Computed values

formula & space group & case & expt. & functional & remark & result \\
\hline
RbRa2IO6 & #148 & - & - & r²SCAN shifted to the HSE06 gap & - & refractive index at long wavelengths 1.83; electronic permittivity 3.34; refractive index at 589 nm 1.85; birefringence at long wavelengths 0.006; birefringence at 589 nm 0.007; Abbe number 49 \\
CuAs2O6 & #12 & - & - & DFT-r2SCAN & - & mean on site force constant (Cu) 136 N/m; mean on site force constant (As) 589 N/m; mean on site force constant (O) 286 N/m \\
La6Ge2VS14 & #143 & - & - & r²SCAN shifted to the HSE06 gap & - & refractive index at 589 nm (across c) 2.63; refractive index at 589 nm (along c) 2.60 \\
6H-SiC & P63mc & B on Si's site, site 2b at 1/3 2/3 0.17 & SiC (6H, P63mc): defect level above the valence band 400 meV (single crystal, for B, acceptor, k1 site, photoinduced transient spectroscopy), defect level above the valence band 700 meV (for B, acceptor) & DD-RSH-CAM & further charges may be stable & transition level above valence band (+1/0) 0.48 eV; transition level below conduction band (+1/0) 2.66 eV; transition level above valence band (0/-1) 0.64 eV; transition level below conduction band (0/-1) 2.50 eV \\
Zn2AlAsO6 & C2/c & - & - & DFT-r2SCAN & without LO-TO splitting & highest zone-center phonon frequency 767 cm⁻¹ \\
Sr3IrN3 & #176 & - & - & DFT-r2SCAN & - & resistivity times mean free path along worst axis 120 ×10⁻¹⁶ Ω m²; spin polarisation of current -25 % \\
Fe2TiO5 & #63 & - & - & r²SCAN+U & - & gap slope with pressure 0.1 meV/GPa; computed gap slope with log volume -0.01 eV; computed least direct gap slope with log volume 0.01 eV; log moment slope with log volume 0.12; hydrostatic bulk modulus 188 GPa \\
In2Ga2PSb3 & #8 & P = 1.5 GPa & - & DFT-r2SCAN & - & lowest optical phonon at the zone centre (negative if imaginary) 38.44 cm⁻¹ \\
V4W5Cr & #123 & - & - & DFT-r2SCAN & - & resistivity times mean free path along worst axis 10.5 ×10⁻¹⁶ Ω m² \\
Ni2AsI & #160 & - & - & vdW-DF-cx & - & computed band gap 0.0 eV \\
Na2Cu(CO3)(PO4) & #11 & - & - & DFT-r2SCAN & - & energy above hull 7 meV/atom; cohesive energy 4.88 eV/atom; density 3.04 g/cm³ \\
BaCr2(P2O7)2 & #2 & - & - & r²SCAN+U & - & elastic constant (C24) 1.3 GPa; elastic constant (C25) 1.8 GPa; elastic constant (C26) -23.7 GPa; elastic constant (C34) 1.2 GPa; elastic constant (C35) 2.4 GPa; elastic constant (C36) -5.2 GPa \\
La4MgSi3O13 & #173 & at a temperature of 600 K & - & DFT-r2SCAN & - & lattice thermal conductivity 1.2 W/(m K); isotopically pure lattice thermal conductivity 1.3 W/(m K); lattice thermal conductivity in 100 nm grains 1.2 W/(m K); lattice thermal diffusivity 0.44 mm²/s; isochoric heat capacity 2.84 MJ/(m³ K); heat capacity weighted anharmonic linewidth percent of frequency 7.3 \\
MgPdAu2 & #119 & - & - & DFT-r2SCAN & - & colour CIELAB (L*) 81; colour CIELAB (a*) 2; colour CIELAB (b*) 7; colour CIELAB (C*) 7 \\
Cs2HgF4 & I4/mmm & - & - & DFT-r2SCAN & - & mean Bader charge (Cs) 0.92 e; mean Bader charge (Hg) 1.28 e; mean Bader charge (F) -0.78 e \\
SrAuSi & #198 & - & - & DFT-r2SCAN & - & mean Bader charge (Sr) 1.40 e; mean Bader charge (Au) -1.48 e; mean Bader charge (Si) 0.09 e \\
ZrV4W & #216 & - & - & DFT-r2SCAN & - & volume 15 Å³ per atom \\
La2Pt3AuAl4 & #115 & - & - & DFT-r2SCAN & - & computed band gap 0.0 eV \\
Zr5Co4Ni & #123 & - & - & DFT-r2SCAN & - & resistivity times mean free path along worst axis 44.0 ×10⁻¹⁶ Ω m² \\
Zn3WN4 & #121 & at a temperature of 600 K & - & DFT-r2SCAN & - & lattice thermal conductivity (a) 18 W/(m K); lattice thermal conductivity (b) 18 W/(m K); lattice thermal conductivity (c) 19 W/(m K) \\
Ca4MgZnIn2 & #166 & - & - & DFT-r2SCAN & - & formation energy -0.4 eV per atom \\
Sr3Ga3SbSi2O14 & P321 & N on O's site, site 6g at 0.09 0.22 0.77 & - & r²SCAN with HSE06 band edges & - & zero phonon line (electron capture at charge 0) 2.81 eV; relaxation energy (electron capture at charge 0) 1.44 eV; mean phonon energy (electron capture at charge 0) 49 meV; lower bound on the Huang Rhys factor (electron capture at charge 0) 29.5; classical barrier to nonradiative capture (electron capture at charge 0) 0.32 eV; emission peak if radiative (electron capture at charge 0) 1.37 eV \\
Pb6S5 & #12 & (1 1 0)-oriented surface, 5.9 Å thick film & - & DFT-r2SCAN & - & surface electron affinity 3.0 eV \\
SiC2N4 & #224 & - & - & DFT-HSE06 & without LO-TO splitting & highest zone-center phonon frequency 2485 cm⁻¹ \\